Computed values

| Formula | Symmetry | Method | Result |
|---|---|---|---|
| GaScO3 | R3c, no. 161 | PBEsol | cell volume V (hexagonal axes) 318.6 Å³; number of formula units Z 6; volume per atom 10.62 Å³ |
| TiMoRu2 | P4/mmm | PBE | cell volume V 59.20 Å³; number of atoms in the cell 4 |
| Ga3PAsSb | Imm2, no. 44 | PBEsol | cell volume V 283.1 Å³; number of formula units Z 2 |
| InSn | Pmmn | optB86b-vdW | cell volume V 107.6 Å³; number of atoms in the cell 4 |
| ScY3La2O9 | P3m1, no. 156 | PBEsol | cell volume V (15 atoms) 206.7 Å³ |
| HfCaLi2Cl8 | P-1, no. 2 | r2SCAN+rVV10 | cell volume V 297.2 Å³; number of atoms in the cell 12 |
| MoNb5 | P4/mmm, no. 123 | HSE06 | cell volume V 104.0 Å³; number of formula units Z 1; volume per atom 17.33 Å³ |
| TaZn2N3 | C2/m, no. 12 | PBEsol | cell volume V (24 atoms) 247.7 Å³ |